r2SCAN run on SrAl2C2 in P-3m1 finished: unit cell dimension a = 3.519 Å, unit cell dimension c = 6.587 Å, crystal density = 3.894 g/cc, average nearest-neighbor distance = 2.237 Å, shortest center-to-vertex distance in the C coordination polyhedron = 2.086 Å, longest C bond length in the first coordination shell = 2.139 Å
PBEsol run on Cu2SnZnO4 in P2/m, external pressure of 16 GPa finished: strong-absorption onset (α = 10 μm⁻¹) = 2.736 eV, R(589 nm) = 22.64 %, refractive index at a wavelength of 589 nm = 2.812, extinction coefficient at 589 nm = 0.089, refractive index at a wavelength of 193 nm = 1.796, extinction coefficient at 193 nm = 0.805
r2SCAN run on Ce2(CN2)NCl in Cmmm finished: distance between the nearest carbon and nitrogen atoms = 1.23 Å, distance between the nearest cerium and nitrogen atoms = 2.32 Å, distance between the nearest cerium and chlorine atoms = 3.23 Å
PBEsol run on TaSiCSn in R3m finished: lowest zone-center optical phonon frequency (negative if imaginary) = 48.78 cm-1
r2SCAN run on lithium osmate in R-3 finished: enthalpy of formation = -1.45 eV per atom
r2SCAN run on CoVS2 in Pnma finished: Co 3d projected DOS at the Fermi level (states/eV per Co atom) = 0.69, V 3d projected DOS at the Fermi level (states/eV per V atom) = 0.61, S 3p projected DOS at the Fermi level (states/eV per S atom) = 0.075
r²SCAN+rVV10 with HSE06 band edges run on Cu3NbSe4(110) on top of PtO2(100) finished: conduction band offset E_c(Cu3NbSe4) − E_c(PtO2) = 0.80 eV
r2SCAN run on Sc6Zr2O in C2/m, (100) surface, ending in Zr over Sc finished: outward displacement of the outermost Zr atoms relative to the slab centre = -0.19 Å